r2SCAN gives hexagonal Zr3PdPtAuZn3 in P-6 a magnitude of CQ(Pd) of 225 MHz, a highest ν_NQR(Pd) of 67.5 MHz, a Vzz at the Zn nucleus of 2.44 ×10²¹ V/m², an EFG asymmetry (Zn) of 0.90, a magnitude of CQ(Zn) of 7.19 MHz and a highest ν_NQR(Zn) of 1.93 MHz.
r2SCAN gives VCoRuIr in Pmmm a plasma frequency of 4.61 eV, a vF,rms of 3.38 ×10⁵ m/s, a λ × ρ0 of 8.72 ×10⁻¹⁶ Ω m², a lowest free-carrier plasma energy of 4.18 eV, a maximum plasma frequency of 4.87 eV and a ρλ product along the best axis of 7.56 ×10⁻¹⁶ Ω m².
SCAN+rVV10 gives orthorhombic magnesium lead sulfide (MgPb2S3) in Immm a calculated Eg of 0.81 eV.
r²SCAN+rVV10 predicts that monoclinic barium gold arsenide (Ba3Au2As4) in C2/m has an ε1 at 633 nm of 7.3 and an imaginary permittivity ε″ at 633 nm of 9.8.
r2SCAN gives a neutral titanium vacancy (site 1 of 3) in monoclinic titanium vanadium oxide (Ti4VO8) in C2/m (26 atoms/cell) a mean radial shift ⟨Δr⟩ of the defect's first neighbours (negative if inward) of 0.153 angstrom and a maximum atomic displacement in the host lattice of 0.225 angstrom.
r2SCAN gives monoclinic Ba-Au-In compound Ba3Au4In7 in C2/m a DOS at EF of 0.55 per eV per atom.
r2SCAN gives tetragonal W-Ni-Pt compound WNi4Pt4 in I4/mmm a bare Drude plasma energy of 4.54 eV, a minimum unscreened plasma energy over polarizations of 4.10 eV, a Q_LSP (−ε′/ε″) at 633 nm of 0.23, a total solar absorptance of an opaque surface of 31 %, a daylight transmittance of a 10 nm film of 11 % and a spectral width of the hyperbolic regime of 0.00 eV.
r²SCAN+U gives rhombohedral CdFeSn(PO4)3 in R3c a formation enthalpy of -2.23 eV per atom.